Simulation summary

1. NdZnAsO (space group #186): r2SCAN (remark: 4f moments left out) net moment 0.00 μB/formula unit
2. lithium nickel oxide (space group #14): PBEsol (remark: other calculations of this phase find no net moment) net magnetic moment 1.0 μB per formula unit